## Pb2HgZnS4 in R3m
r²SCAN results
unit cell volume (hexagonal axes): 676.4 Å³
number of formula units Z: 3

## Mg5Al6O14 in R3
r²SCAN results
unit cell volume (hexagonal axes): 690.0 Å³
number of atoms in the cell: 75

## Li2SnN2 in P-3m1
PET-OMAD-S (machine-learned potential) results
unit cell volume: 50.06 Å³
number of formula units Z: 1

## PbHg3SeTe3 in P4/mmm
PBEsol results
unit cell volume (8 atoms): 221.3 Å³

## Ni8Ag in I4/mmm
PBEsol results
unit cell volume (18 atoms): 199.3 Å³

## Ga2CS in P6_3/mmc
r²SCAN results
unit cell volume (Z = 2): 104.9 Å³

## Ni10O9 in R-3m
r²SCAN results
unit cell volume (hexagonal axes): 524.4 Å³
number of formula units Z: 3
volume per atom: 9.200 Å³

## trigonal Sb4GeTe7
r2SCAN+rVV10 results
unit cell volume (12 atoms): 382.1 Å³
volume per atom: 31.84 Å³

## SrSb3 in Pm-3m
r2SCAN+rVV10 results
unit cell volume: 114.3 Å³
number of formula units Z: 1

## CoNi2Ga3 in P4/mmm
SevenNet-0 (machine-learned potential) results
unit cell volume: 73.21 Å³
number of atoms in the cell: 6

## Pt10CuNi in P2/m
PBEsol results
unit cell volume (12 atoms): 175.6 Å³

## InAl7P5As3 in Cm
GFN1-xTB (tight binding) results
unit cell volume: 705.0 Å³
number of atoms in the cell: 32

## stannite Cu2ZnSiTe4
r²SCAN results
unit cell volume (16 atoms): 425.3 Å³

## BaNiCu2 in R3m
PBEsol results
unit cell volume (hexagonal axes, 12 atoms): 238.5 Å³

## PrOs4Sb12 in Im-3
r²SCAN results
unit cell volume: 821.4 Å³
number of formula units Z: 2

## Gd2Pt2Pb in P4/mbm
r²SCAN results
unit cell volume (10 atoms): 229.4 Å³

## TiNbCSi in R3m
PBEsol results
unit cell volume (hexagonal axes): 159.6 Å³
number of formula units Z: 3

## Zr2V2B3 in C2/m
r²SCAN results
unit cell volume (Z = 2): 191.9 Å³
volume per atom: 13.70 Å³

## SrTa2O6 in P-31m
r²SCAN results
unit cell volume: 129.8 Å³
number of formula units Z: 1

## K4InI5 in I4/mmm
r2SCAN+rVV10 results
unit cell volume (Z = 2): 851.2 Å³
volume per atom: 42.56 Å³

## Mg6AgSn5 in Cmmm
r²SCAN results
unit cell volume (Z = 2): 547.9 Å³
volume per atom: 22.83 Å³

## MgPSe3 in R-3
PBE results
unit cell volume (hexagonal axes, 30 atoms): 838.5 Å³

## LuCuO2 in R-3m
r²SCAN results
unit cell volume (hexagonal axes, 12 atoms): 173.6 Å³

## Cs4Rb3AgF8 in C2/m
r²SCAN results
unit cell volume: 752.6 Å³
number of atoms in the cell: 32

## cuprite (Cu2O)
r²SCAN results
unit cell volume (Z = 2): 77.13 Å³
volume per atom: 12.86 Å³

## TiWGe2Si2 in F222
PET-OMat-S (machine-learned potential) results
unit cell volume: 353.3 Å³
number of atoms in the cell: 24

## 15R-ZnS in R3m
PBE results
unit cell volume (hexagonal axes, 30 atoms): 605.1 Å³
volume per atom: 20.17 Å³

## Sb3Te7 in C2
r2SCAN+rVV10 results
unit cell volume: 5248 Å³
number of formula units Z: 16

## SrCa3Ru2Ga2 in Cm
HSE03 results
unit cell volume: 956.9 Å³
number of formula units Z: 4

## zinc-blende AlP
PBE results
unit cell volume: 167.0 Å³
number of formula units Z: 4
volume per atom: 20.87 Å³

## Zr3Al2 in P42/mnm
PET-OMat-S (machine-learned potential) results
unit cell volume: 410.4 Å³
number of formula units Z: 4

## LiCa2Ga in Fm-3m
PBE+D3(BJ) results
unit cell volume: 402.3 Å³
number of formula units Z: 4